DFT results

crystal & space group & case & method & remark & r2SCAN E$_{act}$ for surface dissociation of NH$_3$ (gas-phase initial state) [eV] \\
\hline
HfZnGe2 & P4/nmm & (112) surface & r2SCAN & on (112), with the saddle 0.16 eV below the gas & 0.00 \\